Calculated properties

[r2SCAN+U] triclinic NiZr2O5 (No. 2): net moment = 0.00 μB/formula unit